First-principles data

When hexagonal lutetium tantalum arsenide LuTaAs2 [P63/mmc] is calculated with HSE06, the unit cell volume is 158.3 Å³, the number of formula units Z is 2 and the volume per atom is 19.79 Å³.
We ran r2SCAN on rhombohedral intermetallic Ca3Ni7Pt2 [R-3m] and found that its unit cell volume (hexagonal axes, 36 atoms) is 546.5 Å³ and its volume per atom is 15.18 Å³.